Computed values

vacancy-ordered double perovskite cesium tellurium iodide | r²SCAN | unit cell volume 1684 Å³ | number of atoms in the cell 36 | volume per atom 46.78 Å³
TaCs2Br6 (space group #225) | BEEF-vdW | unit cell volume (Z = 4) 1408 Å³
Ti5Mg4GeO16 (space group #8) | r2SCANh | cell volume 556.9 Å³ | number of atoms in the cell 52
gallium phosphide (GaP) | PBEsol+D3 | cell volume V (8 atoms) 162.5 Å³
HfSnGe2 (space group #160) | PET-OMat-S (machine-learned potential) | cell volume V (hexagonal axes, 12 atoms) 354.8 Å³
Sc4InSnC2 (space group P-6m2) | PBEsol | cell volume 143.2 Å³ | number of formula units Z 1 | volume per atom 17.90 Å³
Ag3BaP (space group #156) | r²SCAN | unit cell volume 1712 Å³ | number of formula units Z 15 | volume per atom 22.83 Å³
AuSbAs (space group #156) | PBEsol | unit cell volume 64.48 Å³ | number of atoms in the cell 3
Gd4Rb3CsTe8 (space group #166) | r²SCAN | volume of the unit cell (hexagonal axes) 1869 Å³ | number of formula units Z 3
rutile niobium dioxide | PBE | conventional cell volume 71.77 Å³ | number of formula units Z 2
TiV5 (space group C2/m) | PBEsol | conventional cell volume (Z = 2) 161.9 Å³
AlCu2Co (space group #166) | EAM (force field) | unit cell volume (hexagonal axes, 12 atoms) 153.9 Å³
geikielite (magnesium titanate) (space group #148) | RPBE | unit cell volume (hexagonal axes, 30 atoms) 324.9 Å³
IrRhW (space group #11) | r²SCAN | unit cell volume 86.70 Å³ | number of formula units Z 2
MgAg3 (space group P63/mmc) | PET-OMat-S (machine-learned potential) | unit cell volume (Z = 2) 143.8 Å³
Rh2Y3Ge (space group #63) | r²SCAN | unit cell volume 524.2 Å³ | number of formula units Z 4
In3AlN3As (space group Cm) | N12 | unit-cell volume 261.8 Å³ | number of atoms in the cell 16
R8 silicon (space group #148) | PET-OMat-S (machine-learned potential) | unit-cell volume (hexagonal axes, 24 atoms) 437.9 Å³
Ga5InB2P8 (space group #160) | HSE06 | cell volume (hexagonal axes) 900.9 Å³ | number of formula units Z 3 | volume per atom 18.77 Å³
Al6Fe3Nb (space group #25) | r²SCAN | cell volume V 267.0 Å³ | number of formula units Z 2
marcasite-type iron diselenide | PBEsol (remark: doubtful) | volume of the conventional unit cell 95.52 Å³ | number of formula units Z 2 | volume per atom 15.92 Å³
MnTl6O4 (space group #186) | PBE+U | volume of the conventional unit cell 627.9 Å³ | number of formula units Z 2
ReCuBr6 (space group #12) | r2SCAN+rVV10 | volume of the unit cell 431.4 Å³ | number of atoms in the cell 16
InAl2SbAs2 (space group Immm) | HISS+SOC | volume of the unit cell 257.7 Å³ | number of atoms in the cell 12
magnesium orthostannate (Mg2SnO4) (space group #36) | PBEsol | unit cell volume (Z = 4) 298.9 Å³ | volume per atom 10.68 Å³
AlMo3 (space group R-3m) | PBEsol | volume of the conventional unit cell (hexagonal axes) 181.2 Å³ | number of atoms in the cell 12
Sn2TaS2Se4 (space group #12) | r2SCAN+rVV10 | unit cell volume (Z = 2) 440.9 Å³ | volume per atom 24.49 Å³
In2Ag3Cd3 (space group #69) | r2SCAN+D3(BJ)-ATM | unit cell volume 634.8 Å³ | number of atoms in the cell 32
CuNi2Y6 (space group #71) | r2SCAN+rVV10 | cell volume (36 atoms) 860.0 Å³ | volume per atom 23.89 Å³
ZnRu3Ge2 (space group #65) | r²SCAN | cell volume 161.5 Å³ | number of atoms in the cell 12
Co2RhNb (space group #123) | PET-OMat-S (machine-learned potential) | unit-cell volume (Z = 1) 52.27 Å³
CrWV4 (space group #123) | r²SCAN | unit cell volume (Z = 1) 79.92 Å³